Nb$_3$Sb (Pm-3n) by AM05 => volume of the conventional unit cell 144.4 Å³, number of atoms in the cell 8, volume per atom 18.05 Å³
Au$_2$Cu$_2$Mg$_2$ScZr (P-4m2) by r²SCAN => volume of the conventional unit cell (Z = 1) 138.8 Å³, volume per atom 17.35 Å³
CoFe$_3$Mn$_3$Pt (P4mm) by r²SCAN => volume of the conventional unit cell 107.6 Å³, number of formula units Z 1, volume per atom 13.45 Å³
AcAl$_2$Mg$_2$ (I4/mmm) by GGA-PBEsol => volume of the conventional unit cell 248.8 Å³, number of formula units Z 2
SnBi4Se7 (P-3m1) by rVV10 => volume of the conventional unit cell (12 atoms) 356.2 Å³
PbTe$_2$Zn (I-42d) by optPBE-vdW => volume of the conventional unit cell (Z = 4) 611.2 Å³, volume per atom 38.20 Å³
Pb$_3$PtS$_7$Zr (I4mm) by GGA-PBEsol => volume of the conventional unit cell 560.3 Å³, number of formula units Z 2, volume per atom 23.34 Å³
CuGa$_4$Ni$_5$ (P4/mmm) by N12 => volume of the conventional unit cell (Z = 1) 117.0 Å³
Ba$_{32}$N$_{32}$SiTi$_7$ (P1) by r²SCANh => volume of the conventional unit cell (Z = 1) 1515 Å³
Sr3Ru5O15(O2) (P-1) by r²SCAN => volume of the conventional unit cell 702.0 Å³, number of atoms in the cell 50
CeIr$_5$ (P6/mmm) by MACE-MPA-0 (machine-learned potential) => volume of the conventional unit cell (Z = 1) 106.3 Å³
Zn4Hg4SeSTe6 (Cm) by Stillinger-Weber (force field) => volume of the conventional unit cell 932.4 Å³, number of atoms in the cell 32, volume per atom 29.14 Å³
AsIn$_4$PSb$_2$ (I-4) by GGA-PBEsol => volume of the conventional unit cell 487.4 Å³, number of atoms in the cell 16
As$_2$Cd (I4$_1$22) by r²SCAN => volume of the conventional unit cell (12 atoms) 305.4 Å³, volume per atom 25.45 Å³
CrB-type GeY by PET-OMAD-S (machine-learned potential) => volume of the conventional unit cell (Z = 4) 176.3 Å³, volume per atom 22.03 Å³
AlMo$_6$Si (P4/mmm) by r²SCAN => volume of the conventional unit cell 121.1 Å³, number of atoms in the cell 8